DFT results

Calculations on VNi9In2 (#123) with r2SCAN meta-GGA yield an elastic constant (C11) of 264 GPa, an elastic constant (C12) of 160 GPa, an elastic constant (C13) of 156 GPa, an elastic constant (C33) of 263 GPa, an elastic constant (C44) of 116 GPa and an elastic constant (C66) of 123 GPa.